DFT results

Compound & Space group & Functional & Volume of the conventional unit cell (Z = 8) [Å³] \\
\hline
CaGeAs & Cmcm & r2SCAN+rVV10 & 593.8 \\